| Formula | Space group | Case | Method | Remark | Result |
|---|---|---|---|---|---|
| intermetallic Y<sub>6</sub>Co<sub>4</sub>AgAu | I4/mmm | - | r2SCAN | doubtful | stiffness matrix element C44 38.57 GPa; Voigt-Reuss-Hill Poisson ratio ν<sub>VRH</sub> 0.285; aggregate compressional wave velocity V<sub>P</sub> 4.248 km s⁻¹; S-wave velocity of the polycrystalline material 2.330 km s⁻¹; Debye characteristic temperature from elastic data 280.9 K |
| Ca4Pt2Au | R-3m | - | r2SCAN | - | minimum calcium–platinum bond distance d<sub>min</sub> 3.00 Å; minimum calcium–gold bond distance d<sub>min</sub> 3.05 Å |
| tantalum nickel phosphide (TaNiP) | Pnma | (100) facet, 6.0 Å film | HISS | - | DOS within ~0.2 eV of E<sub>F</sub> 0.365 states/eV per atom |
| europium iridium silver hydride (EuIrAgH<sub>6</sub>) | F-43m | - | r2SCAN | - | depth of the other spin channel's band edge below the valence band maximum 2.95 eV; energy of the other spin channel's band edge above the conduction band minimum 0.15 eV |
| strontium iron ruthenium oxide (Sr<sub>2</sub>FeRuO<sub>6</sub>) | Fm-3m | - | r2SCAN + SOC | - | magnetocrystalline anisotropy K -0.19 MJ/m³; MCA energy -0.072 meV per magnetic atom |
| ordered Ga<sub>0.875</sub>Al<sub>0.125</sub>P<sub>0.375</sub>As<sub>0.625</sub> | Cm | As-site Bi (site 4 of 5), 1 in 10 | MACE-MPA-0 (machine-learned potential) | - | substitution energy 1.36 eV |
| rubidium potassium palladium bromide (RbKPdBr<sub>4</sub>) | Pmmm | at 6 GPa | r2SCAN | - | wavenumber of the lowest-lying optical phonon at the Brillouin zone centre (negative if imaginary) 78.98 cm-1 |
| barium aluminum hydride (Ba<sub>2</sub>AlH<sub>7</sub>) | C2/c | at 300 K | r2SCAN | - | Λ<sub>median</sub> of heat-carrying phonons 56 nm; median speed of heat-carrying phonons 2.1 km s⁻¹; median relaxation time of heat-carrying phonons 27 ps |
| Cu<sub>4</sub>TiTe<sub>2</sub>S<sub>2</sub> | Fmm2 | - | HSE06 | - | ρ 5.456 g/cm³; mean nearest-neighbour (NN) spacing 2.403 Å; unit-cell edge length a 7.947 Å; lattice parameter b 8.270 Å; cell parameter along the c axis 11.51 Å; mean interatomic distance between sulfur and its 5 nearest neighbouring atoms 2.372 Å |
| Ba<sub>3</sub>P<sub>3</sub>I<sub>2</sub> | Pnma | - | HSE06 | - | calculated band gap with SOC 0.00 eV |
| amorphous SiO2/HfO2 with an oxide layer of P | - | - | r2SCAN | a learned potential made the glass | formation energy per cation from the crystalline oxide -0.727 eV |
| intermetallic Pt<sub>6</sub>AgSn | P4/mmm | Ag-site Li, 1 in 4 | PBEsol | - | DOS within ~0.4 eV of E<sub>F</sub> 0.815 states/eV per atom |
| LaI4 | P-1 | - | rev-vdW-DF2 | - | isolated-layer ionization energy IE (work function if metallic) 6.40 eV; net magnetic moment per unit area of a freestanding monolayer 0 μB per nm²; calculated difference between the minimum direct gap and the fundamental band gap of the freestanding monolayer 0.01 eV; calculated band gap shift of the free-standing single layer relative to the bulk 0.15 eV |
| CHN5O3 | Cc | - | evGW@r2SCAN | - | calculated minimum direct energy gap 7.909 eV |
| CaCo3Si4O12 | P1 | - | r2SCAN+U | - | mean atomic volume 11.0 Å^3/atom |
| Ag<sub>5</sub>NiCo<sub>3</sub>MnO<sub>10</sub> | C2 | - | r2SCAN+U | - | magnetic moment per atom 0.00 Bohr magnetons per atom |
| intermetallic Zr<sub>5</sub>Ti | Amm2 | - | r2SCAN | - | volume-specific absorption cross-section σ<sub>abs</sub>/V of a small sphere in H₂O (400–700 nm) 12 μm²/μm³; volume-specific absorption cross-section σ<sub>abs</sub>/V of a small sphere in H₂O (700–1350 nm) 3.6 μm²/μm³ |
| Fe2IrBr8 | Cm | - | r2SCAN+U+rVV10 shifted to the HSE06 gap | - | calculated excess of the optical onset over the energy gap 0.18 eV; direct absorption edge (α = 10 μm⁻¹) 2.20 eV; direct absorption coefficient at 589 nm 8.9 per μm; limiting efficiency of a 0.5-micrometre-thick solar cell based on the direct absorption spectrum 24.6 % |
| zirconium gold boride (ZrAuB) | Cmcm | - | r2SCAN | - | CIELAB lightness 74; a* value 4; b* 1; chroma C* 5 |
| intermetallic SrCa<sub>3</sub>Ni | Pm-3m | - | r2SCAN | - | orbital-resolved DOS at E<sub>F</sub> for Sr 4d (eV⁻¹ per Sr atom) 0.57; orbital-resolved DOS at E<sub>F</sub> for Ca 3d (eV⁻¹ per Ca atom) 0.31; orbital-resolved DOS at E<sub>F</sub> for Ni 3d (eV⁻¹ per Ni atom) 0.19 |
| CaMg2WO6 | R3 | - | r2SCAN | signs depend on the cell's orientation | piezoelectric modulus e<sub>11</sub> -0.54 C m⁻²; piezoelectric modulus e<sub>14</sub> 0.28 C m⁻²; piezoelectric modulus e<sub>15</sub> -0.54 C m⁻²; piezoelectric modulus e<sub>22</sub> -0.05 C m⁻²; piezoelectric modulus e<sub>31</sub> 0.00 C m⁻²; piezoelectric modulus e<sub>33</sub> 0.19 C m⁻² |
| CoTi<sub>2</sub>O<sub>2</sub>(PO<sub>4</sub>)<sub>2</sub> | P2<sub>1</sub>/c | - | r2SCAN+U | - | electron effective mass 7.30 mₑ |
| vanadium iron silicide (VFeSi) | Pnma | - | r2SCAN | - | V 3d electron count per atom (filled states) 4.1; DOS-weighted average of E − E<sub>F</sub> over occupied V 3d states -2.01 eV; Fe 3d electron count per atom (filled states) 6.9; DOS-weighted average of E − E<sub>F</sub> over occupied Fe 3d states -2.81 eV; Si 3p electron count per atom (filled states) 3.1; DOS-weighted average of E − E<sub>F</sub> over occupied Si 3p states -4.12 eV |
| CO<sub>2</sub> | Pa-3 | at 1 GPa | r2SCAN+D4 | - | electron effective mass 0.71 mₑ |